First-principles data

Formula	Symmetry	Theory	Remark	Bulk over shear modulus	Longitudinal sound speed [km/s]	Transverse sound speed [km/s]	Mean sound speed [km/s]	Debye temperature [K]	Minimum lattice thermal conductivity [W/(m K)]
AgGa5Al4	C2/m, monoclinic	r2SCAN	metallic, and in good metals electrons carry most of the heat	3.11	4.20	1.99	2.24	254	0.66
potassium chromium disulfide	R-3m, rhombohedral	r2SCAN	-	1.56	6.00	3.53	3.91	426	0.97
Sr2As	I4/mmm, tetragonal	r2SCAN+rVV10	metallic, and in good metals electrons carry most of the heat	1.36	4.02	2.45	2.71	253	0.49
Sc2Mn5B4	Fmmm, orthorhombic	r2SCAN	metallic, and in good metals electrons carry most of the heat	1.93	7.19	3.98	4.44	586	1.7
Y2Co(SO4)2(TeO3)2	P-1, triclinic	r2SCAN+U	-	1.42	4.04	2.44	2.70	330	0.84
Mg4Ir2In5	P2/m, monoclinic	r2SCAN	metallic, and in good metals electrons carry most of the heat	2.39	3.45	1.79	2.00	217	0.52
Co25Ni4	I-43m, cubic	r2SCAN	metallic, and in good metals electrons carry most of the heat	3.40	5.74	2.64	2.97	400	1.3
CaLa2HfAs4	P2/m, monoclinic	r2SCAN+rVV10	metallic, and in good metals electrons carry most of the heat	1.61	4.69	2.73	3.03	306	0.65
TaNb2Se4	C2/m	r2SCAN	metallic, and in good metals electrons carry most of the heat	1.60	4.62	2.70	2.99	328	0.75
WCoNi	Imm2, orthorhombic	r2SCAN	metallic, and in good metals electrons carry most of the heat	3.65	5.16	2.31	2.61	336	1.0
YTiS3	Pnma, orthorhombic	r2SCAN	-	2.02	6.07	3.31	3.70	407	0.96
Sc4Ag2AuIn	R-3m, rhombohedral	r2SCAN	metallic, and in good metals electrons carry most of the heat	2.65	4.37	2.19	2.46	268	0.65
Rb4GeO4	P21/c, monoclinic	r2SCAN	-	2.69	3.24	1.62	1.82	197	0.48
C5H16CdCl2O9P2	P-1, triclinic	r2SCAN+rVV10	-	1.96	3.39	1.87	2.08	286	0.84
W2Co3Pt4	C2/m, monoclinic	r2SCAN	metallic, and in good metals electrons carry most of the heat	2.24	4.89	2.59	2.89	358	0.97
Y2RhSn	P21/m	r2SCAN	metallic, and in good metals electrons carry most of the heat	2.40	4.21	2.18	2.44	249	0.56
Sr2NiRhGa4	Amm2, orthorhombic	r2SCAN	metallic, and in good metals electrons carry most of the heat	1.91	4.16	2.31	2.57	279	0.65
YScGa3	Cmcm, orthorhombic	r2SCAN	metallic, and in good metals electrons carry most of the heat	1.38	5.39	3.27	3.61	393	0.88
Ti2Se3	R-3c, rhombohedral	r2SCAN	-	1.81	5.25	2.96	3.29	356	0.82
Eu(OH)3	P63/m	r2SCAN	-	2.79	4.54	2.24	2.51	358	1.1
Cd5ZnO6	C2/m	r2SCAN	-	2.79	5.30	2.61	2.93	376	1.1
Co5In6	Immm, orthorhombic	r2SCAN	metallic, and in good metals electrons carry most of the heat	1.67	4.43	2.56	2.84	333	0.82
Pd4BiSb12	Im-3, cubic	r2SCAN+rVV10	metallic, and in good metals electrons carry most of the heat	3.03	3.84	1.84	2.06	210	0.49
CrTa2SeS5	Cm, monoclinic	r2SCAN+rVV10	metallic, and in good metals electrons carry most of the heat	1.72	3.64	2.08	2.31	256	0.60